DFT results

Task: estimate the OFR2 result for HoIr (No. 221) (remark: 4f moments left out).
Answer: net magnetization 0.00 μB/atom

Task: estimate the r2SCANh result for Sr16Sn7WO32 (No. 10) (remark: the magnetic order is undecided).
Answer: net magnetization 0.04 μB/atom

Q: What does r²SCAN give for Cs3Ag2ZnF9 (No. 123)?
A: The net magnetization is 0.00 μB/atom.

Q: What does r²SCAN give for Sc6NiRu2 (Fmmm)?
A: The net magnetization is 0.21 μB/atom.

Q: What does HSE give for KMgAs (No. 129)?
A: The net magnetization is 0.00 μB/atom.

Q: What does r2SCAN+rVV10 give for Sr8O7 (Cmme)?
A: The net magnetization is 0.00 μB/atom.

Q: What does r²SCAN give for W4CrSi3 (No. 140)?
A: The net magnetization is 0.00 μB/atom.

Task: estimate the r²SCAN result for La5Mg4In4 (I4/m).
Answer: net magnetization 0.20 μB/atom

Q: What does HSE give for NpCo2Ge2 (No. 139) (remark: doubtful: the cells may be in different spin or electronic states, so their differences needn't come from the stated change)?
A: The net magnetization is 0.70 μB/atom.

Task: estimate the r2SCAN+rVV10 result for K2CrS3 (No. 15).
Answer: net magnetization 0.33 μB/atom

Q: What does r²SCAN give for Ba6Sr8Ni (R-3)?
A: The net magnetization is 0.00 μB/atom.

Q: What does r2SCAN+rVV10 give for SrC4O4 (strontium squarate) (No. 140)?
A: The net magnetization is 0.00 μB/atom.

Task: estimate the r²SCAN result for Rb4AuO4 (No. 87) (remark: the magnetic order is undecided).
Answer: net magnetization 0.11 μB/atom

Task: estimate the r2SCAN+U result for Cu3VO3 (No. 162).
Answer: net magnetization 0.00 μB/atom

Task: estimate the r²SCAN result for CuNiCoSe4 (No. 74).
Answer: net magnetization 0.04 μB/atom

Task: estimate the r2SCAN+U+rVV10 result for Rb2CuMnCl5 (Cmc21).
Answer: net magnetization 0.56 μB/atom

Task: estimate the r²SCAN result for Ag3AsS3 (silver thioarsenite) (No. 161).
Answer: net magnetization 0.00 μB/atom

Q: What does r2SCAN+U give for RaCoTeO6 (No. 5)?
A: The net magnetization is 0.00 μB/atom.

Task: estimate the r²SCAN result for Na2SrO2 (No. 164).
Answer: net magnetization 0.00 μB/atom

Q: What does r²SCAN give for Al2S3 (aluminum sulfide) (No. 62)?
A: The net magnetization is 0.00 μB/atom.

Task: estimate the r2SCAN+rVV10 result for Cs6SbTe5O11F7 (No. 1).
Answer: net magnetization 0.00 μB/atom

Q: What does r²SCAN give for CeEuN2 (No. 166)?
A: The net magnetization is 1.75 μB/atom.

Q: What does r²SCAN give for orthorhombic germanium selenide?
A: The net magnetization is 0.00 μB/atom.

Task: estimate the HSE result for GaNb4S8 (F-43m).
Answer: net magnetization 0.00 μB/atom